First-principles data

DFT-r2SCAN run on trigonal Ni2Mn in P-3m1 (remark: not the ground state; doubtful) finished: orbital moment of the most magnetic element = 0.018 μB